With r2SCAN+rVV10, we obtain for PaK₂RbS₄ in P2/m, No. 10 a principal EFG component Vzz at the Rb site of -6.58 ×10²¹ V/m², an asymmetry parameter of the electric field gradient at Rb of 0.67, an unsigned quadrupole coupling constant (QCC) of Rb of 21.2 MHz, a max. NQR freq. (Rb) of 11.4 MHz, a principal EFG component Vzz at the Pa site of -30.7 ×10²¹ V/m² and an asymmetry parameter of the electric field gradient at Pa of 0.97.